DFT results

WFe3 in P4/mmm, #123 by PBEsol+SOC → net magnetic moment 6.09 μB per formula unit
Cr2MnAs in I-4, #82 by DFT (PBE) (remark: another spin order may be lower) → total spin moment per formula unit 0.93 μB
HfCoIrAl in F-43m, #216 by DFT (r2SCAN) → total magnetic moment 0.00 μB per formula unit
Sr3In2O6 in Pmc21, #26 by DFT (r2SCAN) → total magnetic moment 0.00 μB per formula unit